Crystal	Space group	Theory	Interband ε2 (3 eV)	Interband ε2 (5 eV)
Au1 Bi2 Sn1	P4/nmm	r²SCAN+rVV10	12	4.5